Simulation summary

r²SCAN+rVV10 gives CuSrCsBr$_4$ (space group P2$_1$/m, no. 11) a distance to the next valence band of 0.00 eV.
r²SCAN+rVV10 predicts that HgNa$_2$OBr$_2$ (space group Cmcm, no. 63) has a distance to the next valence band of 0.00 eV.
DFT-r2SCAN gives Fr$_2$O$_2$F$_6$ (space group P1, no. 1) a distance to the next valence band of 0.28 eV.
r²SCAN+rVV10 predicts that ZrLa$_3$Cs$_3$Se$_8$ (space group R$\bar{3}$m, no. 166) has a distance to the next valence band of 0.00 eV.
DFT-r2SCAN predicts that SbP$_2$O$_6$F (space group C2/c, no. 15) has a distance to the next valence band of 0.00 eV.
DFT-r2SCAN gives silver dithionate (space group P2$_1$/c, no. 14) a distance to the next valence band of 0.00 eV.
r²SCAN+rVV10 predicts that Hg2As3Br (space group C2/c) has a distance to the next valence band of 0.00 eV.
DFT-r2SCAN gives La3YN4 (space group P2/c) a distance to the next valence band of 0.00 eV.
DFT-r2SCAN gives ordered ZnSe$_{0.5}$S$_{0.5}$ (space group P$\bar{4}$m2, no. 115) a distance to the next valence band of 0.00 eV.
DFT-r2SCAN predicts that PtBa$_2$F$_6$ (space group Cmce, no. 64) has a distance to the next valence band of 0.00 eV.
DFT-r2SCAN gives Rb$_2$ZnSe$_2$O$_6$ (space group R$\bar{3}$m, no. 166) a distance to the next valence band of 0.03 eV.
DFT-r2SCAN gives Zn$_8$Y$_2$Ba$_2$O$_{13}$ (space group Cm, no. 8) a distance to the next valence band of 0.08 eV.
DFT-r2SCAN predicts that BeZnSe$_2$ (space group Cm, no. 8) has a distance to the next valence band of 0.01 eV.
DFT-r2SCAN predicts that ErS$_2$ (space group P2$_1$/c, no. 14) has a distance to the next valence band of 0.00 eV.
DFT-r2SCAN gives Ga$_4$La$_2$O$_9$ (space group Pbam, no. 55) a distance to the next valence band of 0.00 eV.
r²SCAN+rVV10 predicts that GaHgSeBr (space group P3m1, no. 156) has a distance to the next valence band of 1.78 eV.
DFT-r2SCAN predicts that lacroixite (NaAl(PO4)F) has a distance to the next valence band of 0.21 eV.
DFT-r2SCAN predicts that LiPbInO4 (space group Imma) has a distance to the next valence band of 0.02 eV.
DFT-r2SCAN gives Rb4V6O12(TeO6)(TeO3)2 (space group R-3c) a distance to the next valence band of 0.00 eV.
r²SCAN+rVV10 gives BiMgCaI (space group R$\bar{3}$m, no. 166) a distance to the next valence band of 0.00 eV.
r²SCAN+rVV10 predicts that sulfuryl azide fluoride (space group Cc, no. 9) has a distance to the next valence band of 0.00 eV.
r²SCAN+rVV10 gives Tl3Y2ScTe6 (space group C2/m) a distance to the next valence band of 0.92 eV.
r²SCAN+rVV10 predicts that Ag$_2$GeTe$_3$ (space group Cmc2$_1$, no. 36) has a distance to the next valence band of 0.00 eV.
DFT-r2SCAN gives Rb2Se3O7 (space group P-1) a distance to the next valence band of 0.01 eV.